First-principles data

We ran PBEsol on ZrCrCu in P4/nmm, tetragonal (remark: not the ground state; doubtful) and found that its unit-cell volume is 89.45 Å³ and its number of atoms in the cell is 6.
We ran PBEsol on sellaite (magnesium difluoride) and found that its unit cell volume is 65.61 Å³, its number of atoms in the cell is 6 and its volume per atom is 10.93 Å³.
We ran r2SCAN on TaIrPd in Cmcm, orthorhombic and found that its volume of the unit cell (12 atoms) is 186.0 Å³.
We ran HSE06 on ordered Cs<sub>2</sub>Rb<sub>0.5</sub>K<sub>0.5</sub>As in P-62m, hexagonal and found that its unit-cell volume (24 atoms) is 1104 Å³.
We ran PET-MAD-S 1.6 (machine-learned potential) on Sn<sub>3</sub>As<sub>2</sub>Se<sub>6</sub> in P-3, trigonal and found that its conventional cell volume is 311.6 Å³ and its number of atoms in the cell is 11.
We ran LDA on BaMg<sub>2</sub>AgSi in Fmm2, orthorhombic and found that its unit cell volume is 474.9 Å³ and its number of formula units Z is 4.
When Sr<sub>2</sub>CaSn<sub>2</sub>N<sub>2</sub> in P2<sub>1</sub>/m, monoclinic is calculated with r2SCAN, the unit cell volume is 336.7 Å³ and the number of formula units Z is 2.
We ran SevenNet-0 (machine-learned potential) on NaCuHgSnTe<sub>4</sub> in I-4, tetragonal and found that its volume of the unit cell is 561.1 Å³ and its number of atoms in the cell is 16.
We ran r²SCAN+rVV10 on PdNiB2 in Pmn21 and found that its conventional cell volume (Z = 2) is 72.99 Å³.
We ran r2SCAN on NiSn4Te2 in P-3m1 and found that its cell volume (7 atoms) is 191.9 Å³ and its volume per atom is 27.42 Å³.
When NpOI in P4/nmm is calculated with r²SCAN+D3(BJ), the unit cell volume is 148.4 Å³ and the number of formula units Z is 2.
When Ba3RhI3 in I4132 is calculated with r2SCAN, the volume of the unit cell is 2457 Å³, the number of atoms in the cell is 56 and the volume per atom is 43.87 Å³.